Computed values

[HSE06] SrCa2In4O9 (strontium calcium indium oxide) in R32 (remark: doubtful: it includes the strain energy of another functional's geometry): ΔEf = -2.09 eV per atom
[r²SCAN+U] PbFeNpO6 (lead iron neptunium oxide) in P-31c: m*_DOS (electrons) = 18 m_e, NC (300 K) = 2e+21 per cm³, separation between the lowest conduction band and the next one of the same spin = 0.00 eV, effective mass of a hole (m*h) = 2.4 m_e, DOS effective mass m*_DOS (holes) = 3.8 m_e, valence-band effective DOS at 300 K = 1.9e+20 per cm³
[r2SCAN] AgMg(CO3)2 in P-1: silver 4d occupation number per atom = 9.5, centroid of the occupied Ag 4d PDOS (E_VBM = 0) = -2.74 eV, carbon 2p occupation number per atom = 1.4, centroid of the occupied C 2p PDOS (E_VBM = 0) = -6.66 eV, oxygen 2p occupation number per atom = 4.8, centroid of the occupied O 2p PDOS (E_VBM = 0) = -3.86 eV
[r2SCAN] Sc3B5O12 in Pmna: bulk elastic modulus = 214 GPa
[HSE06+SOC] Ba2MgSbAs in Cmc21: intrinsic Seebeck coefficient at 600 K = -285 μV K⁻¹, intrinsic Seebeck coefficient at 900 K = -238 μV K⁻¹
[PBEsol] Ca5NbO6 (calcium niobium oxide) in C2/m, -1.2% uniaxial strain along [100]: longest Ca bond length in the first coordination shell = 2.437 Å, mean transverse strain ε_trans = 0.315 %
[r2SCAN] Hf-Nb-Be compound HfNb2Be9 in R-3m: electric field gradient Vzz at Hf = -8.93 ×10²¹ V/m², EFG asymmetry parameter η at the Hf site = 0.00, magnitude of the Hf quadrupole coupling constant = 727 MHz, frequency of the uppermost Hf NQR line = 156 MHz, electric field gradient Vzz at Nb = 4.29 ×10²¹ V/m², EFG asymmetry parameter η at the Nb site = 0.00
[r2SCAN] Sr2Ni3AuSb4 (strontium nickel gold antimonide) in P-4m2: product of resistivity and electron mean free path along the least favourable axis = 26.4 ×10⁻¹⁶ Ω m²
[r2SCAN] Sc2Pd5Cu in Pbam: scandium 3d occupation number per atom = 1.7, centroid of the occupied Sc 3d PDOS (EF = 0) = -2.80 eV, palladium 4d occupation number per atom = 9.3, centroid of the occupied Pd 4d PDOS (EF = 0) = -3.07 eV, copper 3d occupation number per atom = 9.7, centroid of the occupied Cu 3d PDOS (EF = 0) = -2.51 eV
[r²SCAN+D4] Ac1 Se3 Si1 in P21/c: shear modulus μ = 21 GPa, Young's modulus = 54 GPa
[r2SCAN] TiGeO4 in P21/c: electronic band gap at the r2SCAN level without SOC = 1.95 eV
[SCAN+rVV10] As1 S4 Sc1 in I-4: effective mass of electrons = 1.17 m_e
[rVV10] Ga2 N4 Si1 Zn1 in Pmm2: calculated band gap Eg = 1.04 eV
[r2SCAN] Sr-Pt-Au compound Sr3Pt8Au in R3m: platinum 5d occupation number per atom = 9.1, centroid of the occupied Pt 5d PDOS (EF = 0) = -2.95 eV, gold 5d occupation number per atom = 9.8, centroid of the occupied Au 5d PDOS (EF = 0) = -3.46 eV
[r²SCAN+rVV10 with HSE06 band edges] AuSn4(010) (Ccce)/BaZrN2(001) (P4/nmm) interface (remark: this method failed a lab check: a barrier's change between two metals on one substrate): electron Schottky barrier = 1.63 eV, hole Schottky barrier = 0.354 eV
[r2SCAN] Ti4NbC4 (titanium niobium carbide) in C2/m, (31-2) surface: WF = 3.80 eV
[BLYP] perovskite YTiO3 in Pnma: shear modulus (isotropic average) = 73.8 GPa, isotropic modulus of elasticity E = 194 GPa, effective isotropic Poisson ratio = 0.312, elastic stiffness coefficient c11 = 293 GPa, elastic stiffness coefficient c12 = 132 GPa, elastic stiffness coefficient c13 = 136 GPa
[r²SCAN+rVV10] Sr2FeCuO4 (strontium iron copper oxide) in C2/m: magnetization M = 0.00 Bohr magnetons per atom
[r2SCAN] scheelite-type YAsO4, at 600 K: frequency below which phonons contribute 50% of κL in 100 nm grains = 112 1/cm, frequency below which phonons contribute 90% of κL in 100 nm grains = 270 1/cm
[PBEsol] Fe5Al3 in Cmmm, -1.5% uniaxial strain along [001]: a-axis length = 5.662 Å, cell parameter along the b axis = 7.971 Å, lattice parameter c = 3.916 Å, theoretical density = 6.768 g/cm³, nearest-neighbor distance averaged over all atoms = 2.406 Å, distance from iron to the closest atom in its first coordination shell = 2.381 Å
[PBEsol] Cd1 F6 Si1 in R-3: lowest optical phonon frequency at Γ (imaginary shown as negative) = 106.6 1/cm, ⟨ε∞⟩ = 2.205, directionally averaged long-wavelength refractive index = 1.485, Δn (ne − no) = 0.008
[HSE06] Sr-Pt-Ga compound SrPt3Ga2 in P6/mmm: lowest optical phonon frequency at Γ (imaginary shown as negative) = 48.48 1/cm
[r²SCAN+rVV10 with HSE06 band edges] In2 Li2 Se6 Si1 in Cc, lithium-site vacancy, site 4a at 0 0.1 0 (remark: further charges may be stable): zero-phonon transition energy for electron capture by the q = 0 defect = 1.85 eV, Franck–Condon relaxation energy on electron trapping by the 0 charge state = 0.82 eV, average phonon energy for electron capture in charge state 0 = 19 meV, lower limit on the Huang–Rhys factor for electron capture by a center of charge 0 = 43.5, classical ΔEb for nonradiative electron capture at charge 0 = 0.32 eV, PL band maximum ħω_max for radiative capture of a CBM electron in charge state 0 = 1.02 eV
[r2SCAN] La3 Mg4 O21 Sb5 in P1: theoretical density = 5.80 g/cm³, formation energy with respect to competing phases = 36 meV/atom, E_coh per atom = 5.20 eV per atom